compound, space group, case, functional, remark, result, measured
P63/mmc Co(0001) on Fm-3m Li2O(111), -, -, r²SCAN+rVV10 with HSE06 band edges, this method failed a lab check: a barrier's change between two metals on one substrate, electron barrier height 4.79 eV; hole barrier height 1.88 eV, -
ordered Zr₀.₇₅Ti₀.₂₅Sb₀.₅P₀.₅, #156, -, r2SCAN meta-GGA, -, Zr 4d contribution to N(E_F) in states per eV per Zr atom 0.47; Ti 3d contribution to N(E_F) in states per eV per Ti atom 0.58; Sb 5s contribution to N(E_F) in states per eV per Sb atom 0.006; Sb 5p contribution to N(E_F) in states per eV per Sb atom 0.046; P 3p contribution to N(E_F) in states per eV per P atom 0.024, -
HgZn3S2Se2, P3m1, "neutral Hg-on-Se antisite (site 3 of 4), 48-atom cell", DFT (PBEsol), -, calculated E_gap (HOMO-LUMO) 0.000 eV, -
Na₃PO₄ (sodium orthophosphate), #218, -, r2SCAN meta-GGA, -, magnetic moment per atom 0.00 Bohr magnetons per atom, -
PaHSBr, #160, -, r²SCAN+rVV10, -, magnetisation μ_0M 0.13 T; spin polarization at the Fermi level 100 %, -
manganese arsenide Mn₃As₂, #12, "(20-1) surface plane, top layer Mn, then MnAs", r2SCAN meta-GGA, -, WF 3.45 eV, -
ordered Sr₂Ta₀.₅Nb₀.₅NO₃, #38, -, SevenNet-0+D3(BJ) (machine-learned potential), -, V/N 14.9 Å³/atom, -
rhombohedral dysprosium oxide fluoride, -, fluorine monovacancy, DD-RSH-CAM, further charges may be stable; 4f levels left out, (0/+) defect level above the top of the valence band 6.45 eV; (0/+) defect level below the bottom of the conduction band 2.04 eV; (-/0) defect level above the top of the valence band 6.93 eV; (-/0) defect level below the bottom of the conduction band 1.56 eV, -
Pb₆Se₅Te, #164, "(10-10) surface plane, 3.8 Å film", rSCAN, -, surface EA 3.72 eV, -
Sr₃SiO(010) (Pnma) on KHgF₃(100) (Pm-3m), -, -, r²SCAN+rVV10 with HSE06 band edges, -, valence band discontinuity ΔE_v (positive if higher in the film) 2.66 eV; conduction band discontinuity ΔE_c (positive if higher in the film) 1.17 eV, -
intermetallic TiAgAu₂, #123, -, r2SCAN meta-GGA, -, "absorption cross section per particle volume (C_abs/V) for a small sphere immersed in water, 400 to 700 nm 21 μm²/μm³; absorption cross section per particle volume (C_abs/V) for a small sphere immersed in water, 700 to 1350 nm 4.5 μm²/μm³", -
HP-Bi2O3, P31c, +1.6% biaxial strain in the (10-10) plane, DFT (PBEsol), -, lowest zone-centre optic mode frequency (negative when imaginary) 39.68 cm⁻¹; average electronic part of the relative permittivity 7.507; directionally averaged long-wavelength refractive index 2.740, "unstrained Bi2O3 (monoclinic, P21/c): refractive index = 2.45 (at 589 nm, only one index listed)"
bulk 2H-molybdenum(IV) sulfide, -, "aluminum diffusing interstitially, charge state +1", RPA+ on HSE06's orbitals, The program warned of gap_may_close; this method missed its lab check, migration energy within the (0 0 1) plane 1.32 eV, -
C₁₄H₈S₄ (DB-TTF), #9, -, r²SCAN+rVV10, -, C–H nearest-neighbor distance 1.08 angstrom; minimum C–C interatomic distance 1.35 angstrom; C–S nearest-neighbor distance 1.75 angstrom, -
NaSnICl₂, #11, -, r²SCAN+rVV10, -, V/N 31.1 Å³/atom, -
Ca₂Y₃Si₃O₁₃, #176, -, r2SCAN meta-GGA, -, magnetic moment per atom 0.05 Bohr magnetons per atom, -
Bi₂Ge₃S₆, #160, -, r²SCAN+rVV10, -, n(S 3p) per atom summed over filled states 4.5; centroid of the occupied S 3p PDOS (E_F = 0) -3.87 eV, -
aluminum tungsten oxide AlWO₄, #12, hole transport, r²SCAN+U + SOC, "The holes are so heavy that they may hop rather than move in bands, which the calculation assumes", thermoelectric power (TEP) at 300 K with doping of 1e+18 per cubic centimetre 816 μV K⁻¹; thermoelectric power (TEP) at 300 K with doping of 1e+19 per cubic centimetre 618 μV K⁻¹; thermoelectric power (TEP) at 300 K with doping of 1e+20 per cubic centimetre 419 μV K⁻¹; thermoelectric power (TEP) at 300 K with doping of 1e+21 per cubic centimetre 218 μV K⁻¹, -
ordered Hg₀.₂₅Zn₀.₇₅S₀.₂₅Se₀.₇₅, #8, +2.4% biaxial strain in the (001) plane, r2SCAN meta-GGA, -, maximum first-shell bond length around zinc 2.498 angstrom; relative change in the (001) interplanar spacing -2.580 %, -
scandium silicide Sc₅Si₃, #193, -, r2SCAN meta-GGA, -, plasma frequency 1.74 eV; rms electron group velocity at E_F 1.93 ×10⁵ m/s; ρ_0λ product 33.6 ×10⁻¹⁶ Ω m²; lowest free-carrier plasma energy 1.70 eV; maximum Drude plasma frequency 1.76 eV; resistivity–mean free path product along the best axis 31.2 ×10⁻¹⁶ Ω m², -
La₂SiBC, #11, -, r2SCAN meta-GGA, -, reflectance at a wavelength of 450 nm 35 %; reflectance at a wavelength of 550 nm 37 %; reflectance at a wavelength of 633 nm 41 %; reflectance at a wavelength of 650 nm 41 %, -
silver copper fluoride Ag₄CuF₅, #87, -, r2SCAN meta-GGA, -, EFG tensor eigenvalue V_zz for Ag 4.41 ×10²¹ V/m²; η_Q(Ag) 0.73; EFG tensor eigenvalue V_zz for Cu 25.1 ×10²¹ V/m²; η_Q(Cu) 0.01; Cu quadrupolar coupling magnitude 133 MHz; highest zero-field quadrupole resonance frequency of the Cu nuclei 66.7 MHz, -
Sr₃LaFe₄Zn₄As₈, #99, "double counting: fixed, bands: r2scan, kelvin: 600", "r²SCAN+DMFT at 600 K with a fixed double counting, paramagnetic", -, "DMFT gap in the paramagnetic phase 0.0 eV; max. long-lived local moment m_z (DMFT, PM phase) 1.13 μ_B; largest single-axis instantaneous local moment from dynamical mean-field theory 2.13 μ_B", -
dysprosium iridium silicide DyIr₂Si₂, #139, -, r2SCAN meta-GGA, -, electrical resistivity along the a axis at 300 K 26 μΩ cm; electrical resistivity along the c axis at 300 K 12 μΩ cm, -
PbPa2MoO8, Cmmm, -, r²SCAN shifted to the HSE06 gap, -, index of refraction along a at a wavelength of 589 nm 2.50; index of refraction along b at a wavelength of 589 nm 2.25; index of refraction for c-polarized light (589 nm) 2.80, -
KPb₂P₅O₁₅, #7, -, HSE06 hybrid DFT, -, calculated band gap 5.78 eV, -
intermetallic Ti₂NbAl₃, #164, -, HSE06 hybrid DFT, -, N(E) within ~0.2 eV of E_F 0.444 states/eV per atom, -
yttrium manganese rhodium silicide YMnRhSi₂, #119, -, r2SCAN meta-GGA, -, ΔE_f -0.94 eV atom⁻¹, -
sodium lanthanum vanadium oxide NaLaVO₄, #129, -1.5% uniaxial strain along [001], optB88-vdW, not the ground state, magnetic moment per atom 0.12 Bohr magnetons per atom, -
intermetallic LaPdTl, #189, -, r2SCAN meta-GGA, -, relative change in cell parameter a (%) for a relative volume change of 1% 0.31; % change in c per 1% change in cell volume 0.38, -
ZrSi(010) (Cmcm) on top of GeTe(100) (Fm-3m), -, -, r²SCAN+rVV10 with HSE06 band edges, this method failed a lab check: a barrier's change between two metals on one substrate, electron barrier height 0.414 eV; hole barrier height -0.132 eV, -
yttrium aluminum vanadium sulfide Y₃AlVS₇, #173, -, HSE06 hybrid DFT, -, ε_inf 6.23; index of refraction (n) 2.50; birefringence magnitude 0.033; optical reflectivity at photon energies below E_g 0.183; electronic polarizability volume 37.5 Å³ per formula unit, -